First-principles data

NaAgNpSe3 (Cmcm) by r2SCAN+rVV10 shifted to the HSE06 gap -> calculated absorption onset relative to the band gap 0.25 eV, absorption threshold for vertical transitions at α = 10 μm⁻¹ 2.22 eV, α_dir(589 nm) 3.0 per μm, ideal PCE at 0.5 μm absorber thickness (direct transitions only) 19.9 %
Ag₂HgSnTe₃S (Cm) by r2SCAN shifted to the HSE06 gap with spin–orbit coupling -> calculated absorption onset relative to the band gap 0.02 eV, absorption threshold for vertical transitions at α = 10 μm⁻¹ 1.41 eV, α_dir(589 nm) 24 per μm, ideal PCE at 0.5 μm absorber thickness (direct transitions only) 11.9 %
NaBaGaSe₃ (Pnma) by r2SCAN+rVV10 shifted to the HSE06 gap -> calculated absorption onset relative to the band gap 0.30 eV, absorption threshold for vertical transitions at α = 10 μm⁻¹ 3.80 eV, α_dir(589 nm) 0.00 per μm, ideal PCE at 0.5 μm absorber thickness (direct transitions only) 4.3 %
BaGdCuSe₃ (Cmcm) by r2SCAN+rVV10 shifted to the HSE06 gap -> calculated absorption onset relative to the band gap 0.66 eV, absorption threshold for vertical transitions at α = 10 μm⁻¹ 3.17 eV, α_dir(589 nm) 0.012 per μm, ideal PCE at 0.5 μm absorber thickness (direct transitions only) 9.7 %
tetratitanium heptaoxide (C2/m) by r2SCAN+U shifted to the HSE06 gap -> calculated absorption onset relative to the band gap 0.14 eV, absorption threshold for vertical transitions at α = 10 μm⁻¹ 4.12 eV, α_dir(589 nm) 0.00 per μm, ideal PCE at 0.5 μm absorber thickness (direct transitions only) 14.3 %
Gd2Mo2O7 (I41/a) by r2SCAN+U shifted to the HSE06 gap -> calculated absorption onset relative to the band gap 0.50 eV, absorption threshold for vertical transitions at α = 10 μm⁻¹ 1.94 eV, α_dir(589 nm) 11 per μm, ideal PCE at 0.5 μm absorber thickness (direct transitions only) 17.9 %
AlPSe₂S₂ (P222) by r2SCAN+rVV10 shifted to the HSE06 gap -> calculated absorption onset relative to the band gap 0.47 eV, absorption threshold for vertical transitions at α = 10 μm⁻¹ 3.85 eV, α_dir(589 nm) 0.00 per μm, ideal PCE at 0.5 μm absorber thickness (direct transitions only) 4.0 %
CaCm₂Te₄ (P2/m) by r2SCAN+rVV10 shifted to the HSE06 gap -> calculated absorption onset relative to the band gap 0.68 eV, absorption threshold for vertical transitions at α = 10 μm⁻¹ 2.30 eV, α_dir(589 nm) 2.0 per μm, ideal PCE at 0.5 μm absorber thickness (direct transitions only) 15.9 %
ScTaV₂O₆ (R3) by r2SCAN+U shifted to the HSE06 gap -> calculated absorption onset relative to the band gap 0.27 eV, absorption threshold for vertical transitions at α = 10 μm⁻¹ 2.74 eV, α_dir(589 nm) 0.00 per μm, ideal PCE at 0.5 μm absorber thickness (direct transitions only) 8.4 %
YMo16O44 (P1) by r2SCAN+U shifted to the HSE06 gap -> calculated absorption onset relative to the band gap 0.57 eV, absorption threshold for vertical transitions at α = 10 μm⁻¹ 1.82 eV, α_dir(589 nm) 37 per μm, ideal PCE at 0.5 μm absorber thickness (direct transitions only) 18.1 %
Ac₄NiGa₃O₁₂ (I4/mmm) by r2SCAN+U shifted to the HSE06 gap -> calculated absorption onset relative to the band gap 0.38 eV, absorption threshold for vertical transitions at α = 10 μm⁻¹ 2.84 eV, α_dir(589 nm) 1.7 per μm, ideal PCE at 0.5 μm absorber thickness (direct transitions only) 14.1 %
SbH₂Cl₆ (C2/c) by r2SCAN+rVV10 shifted to the HSE06 gap -> calculated absorption onset relative to the band gap 0.03 eV, absorption threshold for vertical transitions at α = 10 μm⁻¹ 1.14 eV, α_dir(589 nm) 0.00 per μm, ideal PCE at 0.5 μm absorber thickness (direct transitions only) 15.0 %
barium superoxide (C2) by r2SCAN shifted to the HSE06 gap -> calculated absorption onset relative to the band gap 0.03 eV, absorption threshold for vertical transitions at α = 10 μm⁻¹ 2.60 eV, α_dir(589 nm) 0.00 per μm, ideal PCE at 0.5 μm absorber thickness (direct transitions only) 14.6 %
Cs₂PrErSe₄ (P2/m) by r2SCAN+rVV10 shifted to the HSE06 gap (remark: 4f levels left out) -> calculated absorption onset relative to the band gap 0.52 eV, absorption threshold for vertical transitions at α = 10 μm⁻¹ 3.26 eV, α_dir(589 nm) 0.00 per μm, ideal PCE at 0.5 μm absorber thickness (direct transitions only) 4.2 %
MnPtTiO₆ (P3̄1c) by r2SCAN+U shifted to the HSE06 gap -> calculated absorption onset relative to the band gap 0.25 eV, absorption threshold for vertical transitions at α = 10 μm⁻¹ 2.40 eV, α_dir(589 nm) 0.00 per μm, ideal PCE at 0.5 μm absorber thickness (direct transitions only) 14.0 %